DFT-r2SCAN gives Y2MnAlC (space group P4/mmm) a net magnetic moment μ of 0.00 μ_B/atom. DFT-r2SCAN predicts that Sr2Y2Al3TaO12 (space group P1) has a net magnetic moment μ of 0.00 μ_B/atom. DFT-PBEsol gives K2NiF2Br2 (space group C2/m) a net magnetic moment μ of 0.29 μ_B/atom. DFT-r2SCAN gives Mo5Si2 (space group C2/c) a net magnetic moment μ of 0.00 μ_B/atom. r2SCAN+U predicts that gamma-Cu2V2O7 has a net magnetic moment μ of 0.00 μ_B/atom. DFT-r2SCAN predicts that Ti3Ni2Zn3 (space group P-62m) has a net magnetic moment μ of 0.00 μ_B/atom. DFT-r2SCAN predicts that Na2U2HfS6 (space group C2/m) has a net magnetic moment μ of 0.55 μ_B/atom. r2SCAN+rVV10 gives Ca5Bi2Se2S6 (space group P-3m1) a net magnetic moment μ of 0.00 μ_B/atom. r2SCAN+U predicts that CoPaF6 (space group R-3) has a net magnetic moment μ of 0.50 μ_B/atom. DFT-PBEsol predicts that LiCrSe2 (space group P-3m1) has a net magnetic moment μ of 0.75 μ_B/atom. HSE06+D3 gives ordered Mg0.25Cd0.75Se (space group P-43m) a net magnetic moment μ of 0.00 μ_B/atom. DFT-r2SCAN gives Li2Mg3PuO6 (space group C2/m) a net magnetic moment μ of 0.33 μ_B/atom. DFT-r2SCAN predicts that ordered Na0.875Li0.125SrMnH6 (space group Cm) (remark: the magnetic order is undecided) has a net magnetic moment μ of 0.17 μ_B/atom. DFT-r2SCAN predicts that Ba12Pd6Bi (space group Im-3) has a net magnetic moment μ of 0.05 μ_B/atom. PBEsol+SOC predicts that Pb2FeO2F2 (space group I4/mmm) has a net magnetic moment μ of 0.49 μ_B/atom. DFT-r2SCAN predicts that TiNb2Ga (space group P42/mmc) has a net magnetic moment μ of 0.00 μ_B/atom.